{"formula": "MnInWO6", "sg": "P42nm", "xc": "r2SCAN with spin–orbit coupling", "magnetocrystalline anisotropy energy per unit volume [MJ/m³]": -0.38, "magnetocrystalline anisotropy (MCA) [meV per magnetic atom]": -0.25, "spin magnetization [T]": 0.45}
{"formula": "La8Ga2Ti2O19", "sg": "Pm", "xc": "r²SCAN", "distance to the convex hull [meV per atom]": 52, "cohesive energy [eV per atom]": 6.65, "theoretical density [g/cc]": 5.54}
{"formula": "TbBiV2O8", "sg": "I-4m2", "xc": "HSE06", "E_f [eV per atom]": -2.56}
{"formula": "RuAl5", "sg": "P-62m", "xc": "r²SCAN", "R(450 nm) [%]": 63, "R(550 nm) [%]": 60, "R(633 nm) [%]": 59, "R(650 nm) [%]": 60}
{"formula": "Sm3MnGaS7", "sg": "P63", "case": "at 600 K", "xc": "r²SCAN", "median phonon MFP for thermal transport [nm]": 22, "median phonon group velocity (heat-carrying modes) [km/s]": 2.4, "τ_median of heat-conducting phonons [ps]": 7.1}
{"formula": "MgGeP2(100)/SiO2(110) [I-42d] interface", "xc": "r2SCAN+rVV10", "shortest distance across the interface [angstrom]": 1.66}
{"formula": "In2B3P4As", "sg": "R3m", "xc": "PBEsol", "E_f [eV per atom]": 0.11}
{"formula": "SnBF4", "sg": "P21/c", "xc": "r²SCAN", "Sn 5s contribution to N(EF) in states per eV per Sn atom": 0.002, "Sn 5p contribution to N(EF) in states per eV per Sn atom": 0.055, "B 2p contribution to N(EF) in states per eV per B atom": 0.00, "F 2p contribution to N(EF) in states per eV per F atom": 0.001}